Simulation summary

compound  symmetry  method  ΔH_f [eV per atom]
La12AgAl3  P4/mmm  r²SCAN  -0.17